First-principles data

Compound, Space group, Theory, Result
Cl5KRb2Zn, No. 140, r²SCAN+rVV10, volume of the conventional unit cell (36 atoms) 1032 Å³; volume per atom 28.67 Å³
AcMnO6Pt, No. 149, r²SCAN, volume of the conventional unit cell (9 atoms) 121.6 Å³